Calculated properties

Q: What does r2SCAN meta-GGA give for tetragonal Ti<sub>2</sub>Fe<sub>2</sub>RhIrGa<sub>2</sub> (P-4m2)?
A: The total DOS at the Fermi energy calculated with SOC is 0.02 per eV per atom.

Q: What does r2SCAN meta-GGA give for hexagonal Zr<sub>5</sub>CoSn<sub>3</sub> (P6<sub>3</sub>/mcm)?
A: The total DOS at the Fermi energy calculated with SOC is 0.72 per eV per atom.

Q: What does r2SCAN meta-GGA give for tetragonal Ta<sub>2</sub>MoZn (P4/mmm)?
A: The total DOS at the Fermi energy calculated with SOC is 0.29 per eV per atom.

Q: What does r2SCAN meta-GGA give for orthorhombic W<sub>5</sub>Mn (Cmmm)?
A: The total DOS at the Fermi energy calculated with SOC is 0.56 per eV per atom and the cohesive energy with SOC is 6.76 eV per atom.

Q: What does r2SCAN meta-GGA give for Sr2PtAu3In4 (P-4m2)?
A: The total DOS at the Fermi energy calculated with SOC is 0.45 per eV per atom.

Q: What does r2SCAN meta-GGA give for AgAu7In2Sb2 (C2/m)?
A: The total DOS at the Fermi energy calculated with SOC is 0.34 per eV per atom.

Task: estimate the r2SCAN meta-GGA result for tetragonal BaAu<sub>4</sub>Al<sub>4</sub> (I4/m).
Answer: total DOS at the Fermi energy calculated with SOC 0.19 per eV per atom

Q: What does r2SCAN meta-GGA give for tetragonal Sr<sub>2</sub>Ir<sub>3</sub>ZnSb<sub>4</sub> (P-4m2)?
A: The total DOS at the Fermi energy calculated with SOC is 0.46 per eV per atom.

Task: estimate the r2SCAN meta-GGA result for tetragonal NbMn<sub>4</sub>Pt<sub>15</sub> (P4/mmm).
Answer: total DOS at the Fermi energy calculated with SOC 0.67 per eV per atom and cohesive energy with SOC 5.37 eV per atom

Task: estimate the r2SCAN meta-GGA result for tetragonal Fe<sub>6</sub>RhIr (P4/mmm).
Answer: total DOS at the Fermi energy calculated with SOC 0.30 per eV per atom and cohesive energy with SOC 5.06 eV per atom

Q: What does r2SCAN meta-GGA give for monoclinic Rh<sub>2</sub>Pt<sub>8</sub>Ag (C2/m)?
A: The total DOS at the Fermi energy calculated with SOC is 1.27 per eV per atom.

Task: estimate the r2SCAN meta-GGA result for orthorhombic CaAu<sub>3</sub>Bi (Cmcm).
Answer: total DOS at the Fermi energy calculated with SOC 0.43 per eV per atom